Computed values

Formula, Symmetry, Theory, Remark, Net moment per formula unit [μB]
cubic antiperovskite BiCa3N, -, r²SCAN, -, 0.00
LaZnIn, P63/mmc, r²SCAN, -, 0.00
CuO5Rb3Sn, P21/m, r²SCAN+rVV10, -, 0.00
Be2F7Lu, C2/m, r²SCAN, -, 0.00
Ba2Si, Pnma, r²SCAN, -, 0.00
Al2Co3Ge, P4/mmm, LDA, -, 0.00
ClCrMnTe2, R3m, r²SCAN+rVV10, the magnetic order is undecided, 8.0
C2ScTi, P63/mmc, r²SCAN, -, 0.00
CeGdO6Sc2, Pmc21, r²SCAN+U, the magnetic order is undecided, 0.00
B2EuIr2, Fddd, PBE+U, -, 6.99
As2CaRu2, I4/mmm, r²SCAN, -, 0.00
MgO10Sr4Ti3, I4/mmm, PBE, another spin order may be lower, 0.85
ScMo2N3, Cm, r²SCAN, -, 0.00
PdTa2O7, C2/c, r²SCAN+rVV10, -, 0.00
N5Nb3V2, C2/m, RPBE, not the ground state, 2.05
DyFS, P4/nmm, r²SCAN+rVV10, 4f moments left out, 0.00